Calculated properties

When Y2Ti2Ge2N (I4/mmm) is calculated with r2SCAN meta-GGA, the d ln μ/d ln V of the magnetic moment μ is 2.39 and the hydrostatic bulk modulus is 107 GPa.
When TaMnSi (Amm2, No. 38) is calculated with r2SCAN meta-GGA, the d ln μ/d ln V of the magnetic moment μ is 2.38 and the hydrostatic bulk modulus is 170 GPa.
When MnPdAuIn (F-43m, No. 216) is calculated with r2SCAN meta-GGA, the d ln μ/d ln V of the magnetic moment μ is 0.26 and the hydrostatic bulk modulus is 127 GPa.
When Hf4FeCu3 (Pmmm, No. 47) is calculated with r2SCAN meta-GGA, the d ln μ/d ln V of the magnetic moment μ is 2.14 and the hydrostatic bulk modulus is 137 GPa.